DFT results

- BaTe (Cmcm): DFT (r2SCAN) volume of the conventional unit cell (8 atoms) 329.0 Å³, volume per atom 41.12 Å³
- ZnMg$_{2}$SSe$_{2}$ (Imm2): DFT-PBEsol volume of the conventional unit cell 283.4 Å³, number of formula units Z 2, volume per atom 23.61 Å³
- Ca$_{2}$Li$_{2}$AsP (P$\bar{4}$m2): r²SCAN+D3(BJ) volume of the conventional unit cell 138.6 Å³, number of atoms in the cell 6
- Al$_{12}$CaO$_{19}$ (P6$_{3}$mc): DFT (r2SCAN) volume of the conventional unit cell (Z = 2) 585.6 Å³
- GeS (R3m): SCAN volume of the conventional unit cell (hexagonal axes, Z = 3) 122.3 Å³, volume per atom 20.39 Å³
- HfMoN2 (P-6): DFT-PBE volume of the conventional unit cell 139.7 Å³, number of atoms in the cell 12
- In$_{2}$AsPO$_{6}$ (R3m): MACE-MPA-0+D3(BJ) (machine-learned potential) volume of the conventional unit cell (hexagonal axes) 471.9 Å³, number of atoms in the cell 30
- Pb$_{2}$AlYMg (P3m1): DFT (r2SCAN) volume of the conventional unit cell (Z = 1) 135.8 Å³
- MnPdNi6 (P-6m2): PET-OMat-S (machine-learned potential) volume of the conventional unit cell (Z = 1) 93.57 Å³
- MgSrF$_{4}$ (P4/mmm): DFT-PBEsol volume of the conventional unit cell 77.69 Å³, number of atoms in the cell 6, volume per atom 12.95 Å³
- Zr2Ge (I4/mcm): DFT (LDA) volume of the conventional unit cell 227.5 Å³, number of formula units Z 4
- CrLi$_{6}$Br$_{8}$ (I4/mmm): r²SCAN+U volume of the conventional unit cell (30 atoms) 662.1 Å³
- ZnCdTl$_{2}$F$_{6}$ (P4/mmm): PBEsol+U volume of the conventional unit cell 153.8 Å³, number of atoms in the cell 10, volume per atom 15.38 Å³
- CrTe$_{2}$ (P6$_{3}$/mmc): DFT (LDA) (remark: not the ground state; doubtful) volume of the conventional unit cell (Z = 2) 140.4 Å³, volume per atom 23.39 Å³
- InPt$_{2}$Ca$_{2}$ (C2/c): DFT (r2SCAN) volume of the conventional unit cell 452.7 Å³, number of atoms in the cell 20
- Sn7Si5 (P3m1): PET-OMAD-S (machine-learned potential) volume of the conventional unit cell (12 atoms) 336.6 Å³, volume per atom 28.05 Å³
- CdHg$_{3}$Se$_{2}$Te$_{2}$ (Cm): PET-OMat-S (machine-learned potential) volume of the conventional unit cell 538.4 Å³, number of formula units Z 2, volume per atom 33.65 Å³
- AlZnPSe (Pmn2$_{1}$): DFT (r2SCAN) volume of the conventional unit cell 172.2 Å³, number of atoms in the cell 8
- RhFe$_{4}$ (C2/m): DFT (r2SCAN) volume of the conventional unit cell (Z = 2) 124.6 Å³
- CsKCd2SbAs (P1): MACE-MPA-0 (machine-learned potential) volume of the conventional unit cell (24 atoms) 822.1 Å³, volume per atom 34.26 Å³
- Ti$_{2}$Zr$_{3}$N$_{5}$ (C2/m): SevenNet-0 (machine-learned potential) volume of the conventional unit cell 226.7 Å³, number of formula units Z 2
- HgNb$_{4}$ (R$\bar{3}$m): DFT (r2SCAN) volume of the conventional unit cell (hexagonal axes) 278.2 Å³, number of atoms in the cell 15
- Cs$_{2}$SeHI (P2$_{1}$/m): r²SCAN+rVV10 volume of the conventional unit cell 355.1 Å³, number of formula units Z 2
- Mn$_{4}$LiAs$_{3}$ (I$\bar{4}$m2): DFT (r2SCAN) volume of the conventional unit cell (16 atoms) 326.9 Å³